First-principles data

formula	space group	case	method	remark	result
orthorhombic Zr2BiNaO6	Imm2, orthorhombic	-	r2SCAN	-	harmonic average of the effective mass of holes over crystal directions 1.734 m_0
triclinic Au2IrLa8C	P-1, triclinic	-	r2SCAN	-	occupation n_5d per Au atom 9.5; DOS-weighted average of E − E_F over occupied Au 5d states -4.94 eV; occupation n_2p per C atom 3.1; DOS-weighted average of E − E_F over occupied C 2p states -1.93 eV
hexagonal BaHOBr	P6_3mc, hexagonal	-	HSE06	-	atomic volume 24 Å³ per atom
monoclinic DySm2K3S6	C2/m, monoclinic	-	r2SCAN+rVV10	-	b-axis hole mass m_h,b 0.66 m_0; m_h* along a 0.66 m_0; hole effective mass perpendicular to the ab plane 3.5 m_0
Sr2FeCuO4	C2/m	at 4.5 GPa	AK13	-	magnetization M 0.0 μ_B/atom
monoclinic Ru2Am5O12	C2/m, monoclinic	-	HSE06	-	calculated energy gap for one spin direction 3.56 eV
monoclinic tetraarsenic pentasulfide	P2_1/m, monoclinic	-	HSE06+D3(BJ)	-	calculated minimum direct band gap 2.742 eV
tetragonal Bi2PdLa	P4/nmm, tetragonal	-	r2SCAN+rVV10	-	DOS-weighted average of E − E_F over occupied Bi 6s states -10.91 eV; occupation n_6p per Bi atom 3.3; DOS-weighted average of E − E_F over occupied Bi 6p states -2.56 eV
MgPtPd4	Cmmm	-	MACE-MPA-0 (machine-learned potential)	-	minimum optical phonon frequency ω_min at the Γ point (imaginary modes negative) 96.49 cm^-1
monoclinic SrSbAs	P2_1/m, monoclinic	-	r2SCAN+rVV10	-	real dielectric function ε_1(633 nm) 4.9; imaginary part of the dielectric function at 633 nm 6.5
tetragonal Au4AgBa5	P4/mmm, tetragonal	-	r2SCAN	-	L* value 66; a* coordinate in CIELAB color space -3; CIELAB b* 1; C* (CIELAB color) 3
orthorhombic Pd2SrBa	Pmc2_1, orthorhombic	-	r2SCAN	-	ρ × λ (worst axis) 188 ×10⁻¹⁶ Ω m²
cubic VSi	P2_13, cubic	-	PBEsol	-	bulk elastic modulus 192 GPa
sulvanite-type copper vanadium telluride	P-43m, cubic	F_Te center	r2SCAN+rVV10 with HSE06 band edges	-	unpaired-spin count for q = +1 0.00; unpaired-spin count for q = 0 1; unpaired-spin count for q = -1 2
monoclinic In4Cu2Ca3	C2/m, monoclinic	-	r2SCAN	-	occupation n_3d per Cu atom 9.8; DOS-weighted average of E − E_F over occupied Cu 3d states -2.67 eV; occupation n_5s per In atom 1.3; DOS-weighted average of E − E_F over occupied In 5s states -5.51 eV; occupation n_5p per In atom 2.8; DOS-weighted average of E − E_F over occupied In 5p states -1.98 eV
tetragonal MnLa2O2	I4/mmm, tetragonal	-	r2SCAN	not the ground state; doubtful: it relaxed to a cell whose proportions differ from the given one's by over 8%	minimum optical phonon frequency ω_min at the Γ point (imaginary modes negative) 84.71 cm^-1
rhombohedral OsFrF6	R-3, rhombohedral	-	r2SCAN	-	energy above the convex hull 0.0 meV/atom; calculated density 5.85 g cm⁻³; energy of formation including the spin-orbit interaction -2.411 eV/atom
Zn3CdSSe2Te	P1	+0.8% uniaxial strain along [001]	PBEsol	-	minimum optical phonon frequency ω_min at the Γ point (imaginary modes negative) 56.66 cm^-1
tetragonal CuPtRhTa	I-4m2, tetragonal	-	r2SCAN	-	plasma frequency 5.32 eV; RMS Fermi velocity 6.47 ×10⁵ m/s; ρλ 11.6 ×10⁻¹⁶ Ω m²; smallest principal plasma frequency 4.49 eV; maximum plasma energy ħω_p 6.69 eV; ρλ product along the best axis 7.33 ×10⁻¹⁶ Ω m²
cubic MoTi7N8	Fm-3m, cubic	(100)-oriented surface, sites: 2	RPA, on RPBE's structures	-	adsorption energy of CO in the random phase approximation -1.17 eV
rhombohedral Mn3WP6O24	R3, rhombohedral	-	HSE06	-	calculated energy band gap 3.2 eV
cubic FeZnBa2O6	Fm-3m, cubic	-	r2SCAN+U	-	logarithmic volume derivative of the magnetic moment 0.73; bulk modulus of elasticity 126 GPa
orthorhombic ScAgSrSe2S	Cmcm, orthorhombic	-	r2SCAN	-	C11 112 GPa; C12 33.7 GPa; C13 35.8 GPa; C22 91.1 GPa; C23 33.5 GPa; C33 102 GPa
tetragonal NiCo5Fe2	I4/mmm, tetragonal	under uniaxial strain of -1% in the [001] direction	PET-OMat-S (machine-learned potential)	-	atomic volume 11 Å³ per atom